crystal & space group & method & remark & magnetic moment per formula unit [μB] \\
\hline
zinc thioaluminate & Fd$\bar{3}$m & DFT (r2SCAN) & - & 0.00 \\
Ga$_{4}$AlN$_{5}$ & I$\bar{4}$m2 & DFT (r2SCAN) & - & 0.00 \\
SrPdSe & I4/mmm & DFT (r2SCAN) & - & 0.00 \\
NiGeO3 & R32 & AM05 & another spin order may be lower & 2.01 \\
NaCuSn$_{3}$ & I4mm & DFT (r2SCAN) & - & 0.00 \\
Rb$_{2}$Cu$_{3}$MgF$_{12}$ & R$\bar{3}$m & DFT (r2SCAN) & - & 1.55 \\
thallium cadmium fluoride & P4/nmm & r2SCAN+rVV10 & - & 0.00 \\
CsCl-type HoRh & - & HSEsol & 4f moments left out & 0.00 \\
HfMn$_{3}$ & P3m1 & DFT (r2SCAN) & - & 0.00 \\
Mg4Al2Te7 & Cc & DFT (r2SCAN) & - & 0.00 \\
RbHg & P63/mmc & DFT (r2SCAN) & - & 0.00 \\
Th$_{3}$PuO$_{8}$ & R$\bar{3}$m & r2SCAN+U & - & 4.00 \\
Sr$_{2}$GaRuO$_{6}$ & C2/m & DFT (r2SCAN) & - & 0.00 \\
VPt$_{7}$ & Fm$\bar{3}$m & WC & doubtful; another spin order may be lower & 1.29 \\
Lu$_{3}$Co$_{2}$Si$_{3}$ & Cmcm & DFT (r2SCAN) & - & 0.00 \\
Fe$_{3}$CoSi$_{4}$ & R3 & DFT (r2SCAN) & - & 3.19 \\
BaEuGe4P4 & P42mc & PBE+U & another spin order may be lower & 7.0 \\
NaTiF$_{4}$ & Pbcn & DFT (r2SCAN) & - & 0.00 \\
manganese distannide & I4/mcm & mBEEF & other calculations of this phase find no net moment & 3.46 \\
layered Li$_{2}$MnO$_{3}$ & C2/m & r2SCAN+rVV10 & - & 0.00 \\
Lu$_{2}$In$_{3}$P$_{5}$ & P2$_{1}$/c & r2SCAN+rVV10 & - & 0.00 \\
manganese selenite & Pnma & r2SCAN+U+rVV10 & - & 0.00 \\
NiTeO$_{4}$ & Pnc2 & r2SCAN+U & - & 0.00 \\
KTiNbO$_{5}$ & Pnma & r2SCAN+rVV10 & - & 0.00 \\